| Compound | Space group | Method | Result |
|---|---|---|---|
| Co$_{4}$Fe$_{3}$ | I4/mmm, #139 | MACE-MPA-0 (machine-learned potential) | unit-cell volume (14 atoms) 162.2 Å³; volume per atom 11.59 Å³ |
| Ta$_{2}$MnS$_{6}$ | C2/m, #12 | rVV10 | unit cell volume 353.6 Å³; number of formula units Z 2 |
| ZnPdYb | P-62m, #189 | r²SCAN | unit cell volume (9 atoms) 173.2 Å³ |
| Ga$_{2}$SrAs$_{2}$ | P2/m, #10 | r²SCAN | unit cell volume (20 atoms) 487.4 Å³; volume per atom 24.37 Å³ |
| ordered SrMg$_{0.5}$Zn$_{0.5}$ | Cmmm, #65 | PBEsol | conventional cell volume (8 atoms) 251.1 Å³ |
| Mo$_{2}$Ta$_{3}$ | R-3m, #166 | rMS-RPBEl | cell volume (hexagonal axes) 252.1 Å³; number of formula units Z 3; volume per atom 16.80 Å³ |
| LiBiO3 | R-3c | MACE-MPA-0 (machine-learned potential) | unit-cell volume (hexagonal axes, Z = 6) 374.8 Å³ |
| La4Y7Mg7Zn2 | P4mm | r²SCAN | volume of the conventional unit cell 564.8 Å³; number of atoms in the cell 20 |
| AlGa$_{5}$As$_{6}$ | R3, #146 | GFN1-xTB (tight binding) | cell volume (hexagonal axes) 850.3 Å³; number of atoms in the cell 36 |
| SbSBr | Pnma | r²SCAN+D4 | volume of the conventional unit cell (Z = 4) 326.2 Å³; volume per atom 27.18 Å³ |
| Pt$_{2}$RhTe$_{6}$ | C2/m, #12 | vdW-DF-C09 | unit cell volume (Z = 2) 445.7 Å³ |
| C$_{6}$H$_{7}$NO$_{3}$ | P2$_{1}$/m, #11 | rVV10 | cell volume V 307.7 Å³; number of atoms in the cell 34 |